trigonal La4P2Cl3 (space group P-3m1, no. 164) was studied in r2SCAN+rVV10, where its occupation n_5d per La atom equals 2.0, its mean energy of the filled lanthanum 5d states measured from the Fermi level equals -3.03 eV, its occupation n_4f per La atom equals 0.2, its mean energy of the filled lanthanum 4f states measured from the Fermi level equals -2.49 eV, its occupation n_3p per P atom equals 3.7 and its mean energy of the filled phosphorus 3p states measured from the Fermi level equals -2.84 eV.

monoclinic Tl2Ga2Te3 (space group C2/m, no. 12) was studied in r2SCAN+rVV10, where its occupation n_5s per Te atom equals 1.7, its mean energy of the filled tellurium 5s states measured from the Fermi level equals -11.88 eV, its occupation n_5p per Te atom equals 4.3 and its mean energy of the filled tellurium 5p states measured from the Fermi level equals -3.28 eV.

tetragonal UNiGa5 (space group P4/mmm, no. 123) was studied in r²SCAN, where its occupation n_4s per Ga atom equals 1.0, its mean energy of the filled gallium 4s states measured from the Fermi level equals -6.46 eV, its occupation n_4p per Ga atom equals 1.9 and its mean energy of the filled gallium 4p states measured from the Fermi level equals -3.55 eV.

Within r²SCAN, cubic Nb3Al2N (space group P4132, no. 213) is found to have an occupation n_4d per Nb atom of 4.1, a mean energy of the filled niobium 4d states measured from the Fermi level of -2.77 eV, an occupation n_3p per Al atom of 2.2, a mean energy of the filled aluminum 3p states measured from the Fermi level of -3.51 eV, an occupation n_2p per N atom of 4.0 and a mean energy of the filled nitrogen 2p states measured from the Fermi level of -5.62 eV.

Within r2SCAN+U, cubic Cs2NaPuF6 (space group Fm-3m, no. 225) is found to have an occupation n_2p per F atom of 5.6 and a F 2p-band center vs. VBM (occupied states) of -4.95 eV.

C16H14O4 (space group P-1) was studied in r2SCAN+rVV10, where its occupation n_2p per C atom equals 2.7, its C 2p-band center vs. VBM (occupied states) equals -5.13 eV, its occupation n_1s per H atom equals 0.7, its H 1s-band center vs. VBM (occupied states) equals -5.78 eV, its occupation n_2p per O atom equals 4.6 and its O 2p-band center vs. VBM (occupied states) equals -4.54 eV.

monoclinic Mn5S8 (space group C2/m, no. 12) was studied in r²SCAN, where its occupation n_3d per Mn atom equals 5.3, its mean energy of the filled manganese 3d states measured from the Fermi level equals -3.68 eV, its occupation n_3p per S atom equals 4.7 and its mean energy of the filled sulfur 3p states measured from the Fermi level equals -3.69 eV.

Within r2SCAN+rVV10, tetragonal LiGa3I4 (space group I4/mmm, no. 139) is found to have an occupation n_4s per Ga atom of 1.9, a Ga 4s-band center vs. VBM (occupied states) of -4.37 eV, an occupation n_4p per Ga atom of 1.1, an occupation n_5p per I atom of 5.2 and an I 5p-band center vs. VBM (occupied states) of -3.22 eV.

rhombohedral Na2Sn(OH)6 (space group R-3, no. 148) was studied in r2SCAN+rVV10, where its occupation n_5s per Sn atom equals 0.7, its Sn 5s-band center vs. VBM (occupied states) equals -6.29 eV, its occupation n_5p per Sn atom equals 1.0, its Sn 5p-band center vs. VBM (occupied states) equals -3.77 eV, its occupation n_2p per O atom equals 5.1 and its O 2p-band center vs. VBM (occupied states) equals -2.10 eV.

Within r²SCAN, tetragonal Mn2FeAlC (space group P4/mmm, no. 123) is found to have an occupation n_2p per C atom of 3.6 and a mean energy of the filled carbon 2p states measured from the Fermi level of -5.23 eV.

monoclinic Rb3Ac2BiSe6 (space group C2/m, no. 12) was studied in r2SCAN+rVV10, where its occupation n_4p per Rb atom equals 6.0, its Rb 4p-band center vs. VBM (occupied states) equals -10.06 eV, its occupation n_6s per Bi atom equals 2.0, its Bi 6s-band center vs. VBM (occupied states) equals -9.46 eV, its occupation n_6p per Bi atom equals 2.2 and its occupation n_6d per Ac atom equals 1.8.

Within r²SCAN, monoclinic SrIr2Sb2 (space group C2/m, no. 12) is found to have an occupation n_5d per Ir atom of 8.4, a mean energy of the filled iridium 5d states measured from the Fermi level of -2.66 eV, an occupation n_5s per Sb atom of 1.7, a mean energy of the filled antimony 5s states measured from the Fermi level of -10.16 eV, an occupation n_5p per Sb atom of 3.5 and a mean energy of the filled antimony 5p states measured from the Fermi level of -4.11 eV.

Within r²SCAN, La2NiSn6 (space group Amm2) is found to have an occupation n_5d per La atom of 2.3, a mean energy of the filled lanthanum 5d states measured from the Fermi level of -2.17 eV, an occupation n_4f per La atom of 0.1, a mean energy of the filled lanthanum 4f states measured from the Fermi level of -1.49 eV, an occupation n_3d per Ni atom of 8.9 and a mean energy of the filled nickel 3d states measured from the Fermi level of -1.87 eV.

rhombohedral La8P3Se4F (space group R-3m, no. 166) was studied in r2SCAN+rVV10, where its occupation n_4p per Se atom equals 4.5, its mean energy of the filled selenium 4p states measured from the Fermi level equals -4.28 eV, its occupation n_2p per F atom equals 5.6 and its mean energy of the filled fluorine 2p states measured from the Fermi level equals -7.38 eV.

Within r²SCAN, orthorhombic La2Ga4Al3 (space group Cmce, no. 64) is found to have an occupation n_4p per Ga atom of 2.0, a mean energy of the filled gallium 4p states measured from the Fermi level of -2.77 eV, an occupation n_3p per Al atom of 2.0 and a mean energy of the filled aluminum 3p states measured from the Fermi level of -3.48 eV.

Within r²SCAN, orthorhombic V13Al3 (space group Amm2, no. 38) is found to have an occupation n_3d per V atom of 3.9, a mean energy of the filled vanadium 3d states measured from the Fermi level of -1.72 eV, an occupation n_3p per Al atom of 2.7 and a mean energy of the filled aluminum 3p states measured from the Fermi level of -2.85 eV.

monoclinic Sc2Rh4Ga3 (space group C2/m, no. 12) was studied in r²SCAN, where its occupation n_3d per Sc atom equals 1.8, its mean energy of the filled scandium 3d states measured from the Fermi level equals -2.73 eV, its occupation n_4d per Rh atom equals 8.4, its mean energy of the filled rhodium 4d states measured from the Fermi level equals -2.68 eV, its occupation n_4s per Ga atom equals 1.1 and its mean energy of the filled gallium 4s states measured from the Fermi level equals -7.11 eV.

Within r²SCAN, tetragonal BaAgO2 (space group P4/mmm, no. 123) is found to have an occupation n_4d per Ag atom of 9.4, a mean energy of the filled silver 4d states measured from the Fermi level of -4.14 eV, an occupation n_5p per Ba atom of 5.9, a mean energy of the filled barium 5p states measured from the Fermi level of -11.25 eV, an occupation n_2p per O atom of 5.2 and a mean energy of the filled oxygen 2p states measured from the Fermi level of -2.27 eV.

Within r²SCAN, monoclinic Ba2Pd6ZnGe (space group C2/m, no. 12) is found to have an occupation n_5p per Ba atom of 6.0, a mean energy of the filled barium 5p states measured from the Fermi level of -13.38 eV, an occupation n_4d per Pd atom of 9.5, a mean energy of the filled palladium 4d states measured from the Fermi level of -2.65 eV, an occupation n_3d per Zn atom of 10 and a mean energy of the filled zinc 3d states measured from the Fermi level of -7.07 eV.

orthorhombic Y3Pt4Al4 (space group Immm, no. 71) was studied in r²SCAN, where its occupation n_4d per Y atom equals 2.0, its mean energy of the filled yttrium 4d states measured from the Fermi level equals -2.86 eV, its occupation n_5d per Pt atom equals 9.0, its mean energy of the filled platinum 5d states measured from the Fermi level equals -3.82 eV, its occupation n_3p per Al atom equals 2.2 and its mean energy of the filled aluminum 3p states measured from the Fermi level equals -3.35 eV.

monoclinic Ba2(TeO2)(TeO3) (space group Pm, no. 6) was studied in r²SCAN, where its occupation n_2p per O atom equals 5.0 and its O 2p-band center vs. VBM (occupied states) equals -4.01 eV.

Hf2Ni2GaSb (space group I-42d) was studied in r²SCAN, where its occupation n_4p per Ga atom equals 2.6, its Ga 4p-band center vs. VBM (occupied states) equals -2.06 eV, its occupation n_5s per Sb atom equals 1.5, its Sb 5s-band center vs. VBM (occupied states) equals -10.36 eV, its occupation n_5p per Sb atom equals 3.7 and its Sb 5p-band center vs. VBM (occupied states) equals -3.73 eV.

monoclinic InTiVF6 (space group C2/c, no. 15) was studied in r2SCAN+U, where its occupation n_5s per In atom equals 1.9, its In 5s-band center vs. VBM (occupied states) equals -2.76 eV, its occupation n_5p per In atom equals 0.3, its In 5p-band center vs. VBM (occupied states) equals -6.51 eV, its occupation n_3d per Ti atom equals 1.9 and its Ti 3d-band center vs. VBM (occupied states) equals -4.05 eV.

Within r²SCAN, orthorhombic YbRhCu (space group Imma, no. 74) is found to have an occupation n_3d per Cu atom of 9.7 and a mean energy of the filled copper 3d states measured from the Fermi level of -3.02 eV.